1. Ti₂Rh (No. 139), at p = 7.5 GPa: HSE06 atomic volume 14.5 Å3/atom
2. Au6ZnAl2 (Fmmm): r²SCAN atomic volume 16.4 Å3/atom
3. Ba₂Br₅ (No. 72): optPBE-vdW atomic volume 33.7 Å3/atom
4. Fe₃PtNi₄ (No. 47), +1% [100] uniaxial strain: EAM (force field) atomic volume 11.3 Å3/atom
5. YPd₂Ga (No. 225): HISS atomic volume 17.9 Å3/atom
6. Ba₄SrIn₅Sn (No. 187): r²SCAN atomic volume 35.5 Å3/atom
7. Pd₇ZnP₂ (No. 139): r²SCAN atomic volume 14.9 Å3/atom
8. CoAg₂SnSe₄ (No. 82): r²SCAN (remark: not the ground state) atomic volume 25.9 Å3/atom
9. YFe₉Al₂ (No. 127): r²SCAN atomic volume 13.9 Å3/atom
10. Ca₂Zn₂SiGe (No. 187): PBEsol atomic volume 20.7 Å3/atom
11. RhAlIn (50% In) (No. 221), substitutionally disordered alloy: r²SCAN atomic volume 14.9 Å3/atom
12. GdCrOSe2 (C2/m): r²SCAN atomic volume 17.9 Å3/atom
13. Ta2WMo3 (P4/mmm): PBEsol atomic volume 16.1 Å3/atom
14. ordered Hg₀.₂₅Zn₀.₇₅S (No. 115): rSCAN atomic volume 21.0 Å3/atom
15. YAgZn₁₀ (No. 47): r²SCAN atomic volume 16.2 Å3/atom
16. RbBaCoH₆ (No. 216): r²SCAN atomic volume 14.0 Å3/atom